Calculated properties

SnSi7 (R3) by GFN1-xTB (tight binding) => unit-cell volume (hexagonal axes) 493.0 Å³, number of formula units Z 3
Bi4PO4Cl (C2/m) by SevenNet-l3i5 (machine-learned potential) => cell volume 389.6 Å³, number of atoms in the cell 20